compound  space group  functional  remark  net magnetic moment [μB per formula unit]
VCrPt6  P4/mmm  HSE06  -  3.88
Ag2HgSiSe2S2  C2  r2SCAN+rVV10  -  0.00
CeCl2F6  I-42m  r2SCAN+rVV10  -  0.00
Ca2Co3P  R-3m  HSE06  another spin order may be lower  2.53